Q: What does r2SCAN, by a search for non-collinear orders give for Mn2Rh3O8H [R-3m, No. 166]?
A: The net moment with spins free to turn is 0.00 μB per formula unit.

Q: What does r2SCAN+U, by a search for non-collinear orders give for FeMoO4 [Cmmm, No. 65]?
A: The net moment with spins free to turn is 0.00 μB per formula unit.